Crystal; Symmetry; System; Theory; Mean phonon Γ/ω at 300 K (r2SCAN BTE) [%]; Wave-like tunneling fraction of the lattice thermal conductivity at 300 K from the Boltzmann transport equation with r2SCAN [%]
K2MnV2O7; P-421m; temperature: 300; Boltzmann equation in r2SCAN+rVV10; 7.51; 43.69
BaAc3Co3NiC8; P41, no. 76; temperature: 300; Boltzmann equation in r2SCAN+rVV10; 1.28; 7.43